Simulation summary

With r2SCAN meta-GGA, we obtain for TlSn$_{2}$Br$_{5}$ [I4/mcm] a unit cell volume (32 atoms) of 1036 Å³.
With DFT (PBE), we obtain for HfZrO$_{4}$ [P2$_{1}$] a unit cell volume (12 atoms) of 142.2 Å³.
With DFT (PBE), we obtain for simple cubic Bi a unit cell volume of 35.21 Å³, a number of atoms in the cell of 1 and a volume per atom of 35.21 Å³.
Calculations on CuGa$_{3}$P$_{2}$Se$_{2}$ [P$\bar{4}$m2] with r²SCAN+rVV10 yield a unit cell volume (Z = 1) of 166.2 Å³.
Calculations on ZrAgZn$_{2}$ [Cmcm] with DFT (PBEsol) yield a unit cell volume (Z = 4) of 265.3 Å³.
With DFT (PBE), we obtain for NbMn$_{2}$Al [Fm$\bar{3}$m] a unit cell volume of 216.0 Å³ and a number of atoms in the cell of 16.
With HSEsol, we obtain for Li$_{4}$HgS$_{3}$ [P$\bar{4}$m2] a unit cell volume of 280.3 Å³ and a number of formula units Z of 2.
Calculations on Zn$_{2}$PbBi [Pm] with PET-OMat-S (machine-learned potential) (remark: doubtful) yield a unit cell volume (Z = 1) of 98.06 Å³.
With DFT (PBEsol), we obtain for La$_{3}$PSe$_{2}$ [Immm] a unit cell volume of 324.9 Å³ and a number of formula units Z of 2.
With PET-MAD-S 1.6 (machine-learned potential), we obtain for IrSnSe [P2$_{1}$/c] a unit cell volume (Z = 4) of 244.2 Å³.
With r²SCAN+D4, we obtain for matlockite-type PbBrF a unit cell volume (Z = 2) of 133.0 Å³.
Calculations on BaS·2H$_{2}$O [P4mm] with r²SCAN+rVV10 yield a unit cell volume of 99.04 Å³, a number of atoms in the cell of 8 and a volume per atom of 12.38 Å³.
Calculations on Mo2Al2C [P63/mmc] with PET-OMAD-S (machine-learned potential) yield a unit cell volume (Z = 2) of 142.9 Å³ and a volume per atom of 14.29 Å³.
Calculations on tetragonal CeC$_{2}$ [I4/mmm] with DFT (PBEsol) yield a unit cell volume of 85.87 Å³, a number of formula units Z of 2 and a volume per atom of 14.31 Å³.
Calculations on WRu2Pd [P4/mmm] with DFT (PBEsol) yield a unit cell volume (Z = 1) of 56.21 Å³.
With r²SCAN+U, we obtain for La$_{3}$YFe$_{4}$O$_{12}$ [Pm] a unit cell volume of 240.4 Å³, a number of atoms in the cell of 20 and a volume per atom of 12.02 Å³.
Calculations on YbZrWO$_{6}$ [P4mm] with LDA+U yield a unit cell volume of 118.7 Å³, a number of atoms in the cell of 9 and a volume per atom of 13.19 Å³.
With r2SCAN meta-GGA, we obtain for Ba$_{4}$Hf$_{3}$O$_{10}$ [I4/mmm] a unit cell volume (Z = 2) of 526.0 Å³.
Calculations on Ba$_{4}$SrO$_{5}$ [I4/m] with r²SCAN+D4 yield a unit cell volume (20 atoms) of 406.4 Å³ and a volume per atom of 20.32 Å³.
Calculations on K$_{2}$ZrWO$_{6}$ [P4/mmm] with PET-OMat-S (machine-learned potential) yield a unit cell volume of 137.5 Å³ and a number of atoms in the cell of 10.
With SevenNet-0+D3(BJ) (machine-learned potential), we obtain for Al$_{7}$GaC$_{2}$O$_{8}$ [Cm] a unit cell volume (36 atoms) of 453.5 Å³.
With r2SCAN meta-GGA, we obtain for Ni2CuAl [P4/mmm] a unit cell volume (4 atoms) of 44.80 Å³.
Calculations on EuYSi$_{4}$N$_{7}$ [P6$_{3}$mc] with PBE+U yield a unit cell volume of 313.0 Å³ and a number of formula units Z of 2.
Calculations on InGa$_{3}$Te$_{4}$ [P3m1] with PET-MAD-S 1.6+D3(BJ) (machine-learned potential) yield a unit cell volume of 251.9 Å³ and a number of formula units Z of 1.